DFT results

Crystal; Symmetry; Case; Functional; Remark; Result
VCr2Ru5; Fmm2; -; r2SCAN; -; "shear modulus 114 GPa; Young's modulus 297 GPa; Poisson ratio 0.30; density 10.3 g/cm³; hydrostatic bulk modulus 252 GPa; universal anisotropy index 0.15"
NpI5; P-1, No. 2; -; r2SCAN+rVV10; -; sizes of spin moments (with spin-orbit coupling, Np) 2.88 μB
YSiF7; P21; at 600 K; r2SCAN; -; "median free path (heat carriers) 3.2 nm; median speed (heat carriers) 2.9 km/s; median lifetime (heat carriers) 1.1 ps"
Ag2ZnI4; I-4; -; GFN1-xTB (tight binding); -; elastic Debye temperature 118.3 K
FeTi2TaO8; Cmmm, No. 65; -; r2SCAN+U; -; bulk modulus 229 GPa
RbV5S8; Cm; -; r2SCAN; -; "mean on site force constant (Rb) 36 N/m; mean on site force constant (V) 158 N/m; mean on site force constant (S) 141 N/m"
Dy3NiGaSe7; P6_3, No. 173; -; r2SCAN; -; "mean Bader charge (Dy) 1.91 e; mean Bader charge (Ni) 0.68 e; mean Bader charge (Ga) 1.09 e; mean Bader charge (Se) -1.07 e"
antiperovskite Co3SnC; -; -; r2SCAN; -; "unscreened plasma energy of free electrons 2.69 eV; lowest plasmon 16.41 eV; sunlight absorbed by an opaque piece 53 %; daylight through a 10 nm film 29 %; mean interband ε2 from 800 to 2500 nm 25"
hexagonal Al5C3N (0001)/cubic PbSe (111); -; -; r2SCAN+rVV10; -; "work of separation 0.327 J/m²; shortest distance across 2.94 Å; interface dipole -0.283 eV"
a-Ta0.79Si0.12La0.09O2.35; -; -; r2SCAN+rVV10; a learned potential made the glass; density 6.81 g/cm³
Ba2LaO3; Immm, No. 71; -; r2SCAN; -; "mean phonon frequency 181 cm-1; Debye temperature of the mean phonon frequency 348 K; widest phonon gap 0 cm-1; zero point energy 33.7 meV/atom; isochoric specific heat at 298 K 0.301 J/(g K)"
CdAl4P4S; R3m; temperature: 300; r2SCAN; -; "lattice thermal conductivity in its best direction at 300 K by the Boltzmann equation in r2SCAN 28.73 W/(m K); mean lattice thermal conductivity with one isotope of each element at 300 K by the Boltzmann equation in r2SCAN 21.73 W/(m K); share of the heat-carrying phonons' scattering that is by four-phonon collisions at 300 K by the Boltzmann equation in r2SCAN 10.5 %; free path beyond which half of the heat is carried at 300 K by the Boltzmann equation in r2SCAN 59.9 nm; lattice thermal conductivity along a at 300 K by the Boltzmann equation in r2SCAN 28.73 W/(m K); lattice thermal conductivity along b at 300 K by the Boltzmann equation in r2SCAN 28.73 W/(m K)"